compound, space group, case, functional, "anion vacancy's donor level below the conduction-band bottom, by DD-RSH-CAM [eV]", "defect's deepest level by DD-RSH-CAM, from the nearer band edge [eV]"
Na₃Li₃BeS₄, "P6₃mc, hexagonal", S-site vacancy, the study of a defect in DD-RSH-CAM (with r2SCAN's lattice and size correction), 1.87, 2.70